DFT results

Compound & Space group & Theory & Enthalpy of mixing ΔH_mix from the R3m end members PbSnSSe and PbSnSTe [meV atom⁻¹] \\
\hline
Pb2Sn2S2TeSe & No. 6 & PET-OMat-S (machine-learned potential) & 6.139 \\